Computed values

Nb4N5 (space group I4/m); PBEsol+DMFT; Sommerfeld coefficient γ 4.419 mJ/(mol K²)
Cr₅O₉ (space group P1̄); r2SCAN+U; E_hull 13 meV atom⁻¹; Fermi-level density of states 0.25 per eV per atom; unenhanced Sommerfeld coefficient γ 8.3 mJ/(mol K²); volumetric mass density 4.95 g/cc